Computed values

According to SevenNet-0 (machine-learned potential), W2ThLaB8 (No. 38) has a unit cell volume (Z = 2) of 275.5 Å³.
According to r²SCAN, BiY2Te (No. 166) has a unit cell volume (hexagonal axes, Z = 3) of 365.8 Å³.
At the HSE level, Y8Si5C (No. 82) shows a unit cell volume (28 atoms) of 649.6 Å³.
According to GGA-PBEsol, Mo2Re4NbTa (No. 115) has a unit cell volume (8 atoms) of 123.0 Å³ and a volume per atom of 15.38 Å³.
According to HSE, InPOS3 (No. 1) has a unit cell volume of 142.0 Å³, a number of atoms in the cell of 6 and a volume per atom of 23.67 Å³.
At the PBE+U level, V2Sr4CO9 (No. 44) shows a unit cell volume (Z = 2) of 458.2 Å³.
At the r²SCAN level, Pb9CuPd8CoZr9 (No. 119) shows a unit cell volume of 1204 Å³ and a number of atoms in the cell of 56.
According to r²SCAN, AuAs2 (No. 15) has a unit cell volume (12 atoms) of 262.2 Å³ and a volume per atom of 21.85 Å³.
According to HSE, TaAgF6 (No. 132) has a unit cell volume (Z = 2) of 251.7 Å³.
At the HSE level, ZnCdMg2Te4 (No. 5) shows a unit cell volume of 1052 Å³ and a number of formula units Z of 4.
According to MACE-MPA-0 (machine-learned potential), Rh3Ru5 (P2/m) has a unit cell volume (8 atoms) of 112.5 Å³.
According to PET-OMAD-S+D3(BJ) (machine-learned potential), Al3SbPAs (No. 156) has a unit cell volume of 139.3 Å³ and a number of atoms in the cell of 6.